compound & space group & case & method & result \\
\hline
C8H8Cl2CoN4 & I4122 & - & HSE06 & calculated bandgap 3.6 eV \\
Ar(111) on SrF$_{2}$(111) & - & - & r²SCAN+rVV10 with HSE06 band edges & barrier height for holes going from the film to the substrate -1.57 eV; barrier height for electrons going from the substrate to the film -0.230 eV \\
orthorhombic Cr$_{2}$FeSeS$_{3}$ & No. 44 & - & r²SCAN & N$_{V}$ (300 K) 4.7e+20 cm⁻³; energy offset ΔE to the next same-spin valence band 0.02 eV; absolute VBM↑–VBM↓ separation 0.23 eV \\
cubic Al$_{2}$RhNi(110) & No. 225 & sites: 1 & RPA, on RPBE's structures & E$_{ads}$(H) from the RPA -0.32 eV \\
triclinic WSrF$_{6}$ & No. 2 & T/K = 300 & r²SCAN+U & volumetric specific heat at constant volume 2.27 MJ/(m³ K) \\
tetragonal Ga$_{4}$Cu$_{3}$LiS$_{8}$ & No. 81 & - & r²SCAN & calculated bandgap 1.6 eV \\
MgNi2Al & P4/mmm & - & r²SCAN & volume 13 Å^3/atom \\
monoclinic NiSnP$_{2}$O$_{8}$ & No. 11 & - & r²SCAN+U and HSE06 & wavenumber of the most intense infrared band 871 cm⁻¹; highest infrared intensity among the vibrational modes 1459 km/mol; total infrared intensity 8283 km/mol; max. polar LO freq. 1285 cm⁻¹ \\
cubic CdNi$_{4}$Pr & No. 216 & - & r²SCAN & heat of formation -0.2 eV/atom \\
rhombohedral Al$_{2}$O$_{3}$(01-12) on Pb$_{2}$OClF(001) & - & - & r²SCAN+rVV10 with HSE06 band edges & barrier height for holes going from the film to the substrate -0.79 eV; barrier height for electrons going from the substrate to the film 4.06 eV \\
ilmenite-type lithium metaarsenate & No. 148 & T/K = 600 & r²SCAN & v$_{median}$ of heat carriers along the axis of largest κ 3.9 km s⁻¹; median lifetime of heat-carrying phonons along the direction of highest thermal conductivity 4.0 ps \\
1T-titanium(IV) selenide & - & - & optB86b-vdW & heat of formation -1.2 eV/atom \\
orthorhombic Co$_{2}$TiHf$_{2}$Si$_{3}$ & No. 63 & - & r²SCAN & nearest-neighbour bond length d(Co–Si) 2.23 Å; nearest-neighbour bond length d(Ti–Si) 2.57 Å; nearest-neighbour bond length d(Hf–Si) 2.70 Å \\
hexagonal Ir$_{3}$MgCa$_{2}$ & No. 194 & - & r²SCAN & total magnetic moment per atom 0.1 μ_B/atom \\
Ru3Ir & Pmm2 & - & r²SCAN & bulk resistivity at room temperature 7 μΩ·cm \\
rhombohedral AlGa$_{3}$N$_{3}$P & No. 160 & - & MACE-MPA-0 (machine-learned potential) & min. optical phonon freq. at Γ (imag. as negative) 127.6 cm⁻¹ \\